With r2SCAN meta-GGA, we obtain for Hf6NbBi2 (P-62m) a DOS at EF with SOC of 0.80 per eV per atom.